Calculations on MgGaAlTe3Se (P1) with r2SCAN+rVV10 and r2SCAN (remark: signs depend on the cell's orientation) yield a piezoelectric matrix element e31 (stress-charge form) of 0.00 C/m2, a piezoelectric matrix element e32 (stress-charge form) of 0.03 C/m2, a piezoelectric matrix element e33 (stress-charge form) of 0.00 C/m2, a piezoelectric matrix element e34 (stress-charge form) of -0.03 C/m2, a piezoelectric matrix element e35 (stress-charge form) of -0.01 C/m2 and a piezoelectric matrix element e36 (stress-charge form) of 0.13 C/m2.
With r2SCAN+rVV10 and r2SCAN, we obtain for Ta3SBr7 (Cm, No. 8) (remark: signs depend on the cell's orientation) a piezoelectric matrix element e31 (stress-charge form) of 0.05 C/m2, a piezoelectric matrix element e32 (stress-charge form) of 0.04 C/m2, a piezoelectric matrix element e33 (stress-charge form) of -0.20 C/m2 and a piezoelectric matrix element e35 (stress-charge form) of -0.01 C/m2.
Calculations on CuCoP2O7 (P1, No. 1) with r2SCAN+U and HSE06 (remark: signs depend on the cell's orientation) yield a piezoelectric matrix element e11 (stress-charge form) of -0.39 C/m2, a piezoelectric matrix element e12 (stress-charge form) of 0.73 C/m2, a piezoelectric matrix element e13 (stress-charge form) of -0.65 C/m2, a piezoelectric matrix element e14 (stress-charge form) of 0.01 C/m2, a piezoelectric matrix element e15 (stress-charge form) of -0.60 C/m2 and a piezoelectric matrix element e16 (stress-charge form) of 0.99 C/m2.
Calculations on zirconium tungstate (Pmn21, No. 31) with r2SCAN meta-GGA (remark: signs depend on the cell's orientation) yield a piezoelectric matrix element e15 (stress-charge form) of 0.40 C/m2, a piezoelectric matrix element e24 (stress-charge form) of 0.12 C/m2, a piezoelectric matrix element e31 (stress-charge form) of 0.45 C/m2, a piezoelectric matrix element e32 (stress-charge form) of 0.15 C/m2 and a piezoelectric matrix element e33 (stress-charge form) of 0.43 C/m2.
Calculations on stillwellite-type lanthanum borogermanate (P31, No. 144) with r2SCAN meta-GGA (remark: signs depend on the cell's orientation) yield a piezoelectric matrix element e11 (stress-charge form) of 0.25 C/m2, a piezoelectric matrix element e14 (stress-charge form) of 0.13 C/m2, a piezoelectric matrix element e15 (stress-charge form) of 0.01 C/m2, a piezoelectric matrix element e22 (stress-charge form) of 0.01 C/m2, a piezoelectric matrix element e31 (stress-charge form) of 0.19 C/m2 and a piezoelectric matrix element e33 (stress-charge form) of -0.12 C/m2.
Calculations on Er3CuSnS7 (P63, No. 173) with r2SCAN meta-GGA (remark: signs depend on the cell's orientation) yield a piezoelectric matrix element e14 (stress-charge form) of 0.10 C/m2, a piezoelectric matrix element e15 (stress-charge form) of 0.19 C/m2, a piezoelectric matrix element e31 (stress-charge form) of 0.03 C/m2 and a piezoelectric matrix element e33 (stress-charge form) of -0.73 C/m2.
With r2SCAN meta-GGA, we obtain for lithium dihydrogen phosphite (Pna21, No. 33) (remark: signs depend on the cell's orientation) a piezoelectric matrix element e15 (stress-charge form) of -0.06 C/m2, a piezoelectric matrix element e24 (stress-charge form) of -0.03 C/m2, a piezoelectric matrix element e31 (stress-charge form) of -0.12 C/m2, a piezoelectric matrix element e32 (stress-charge form) of -0.18 C/m2 and a piezoelectric matrix element e33 (stress-charge form) of 0.06 C/m2.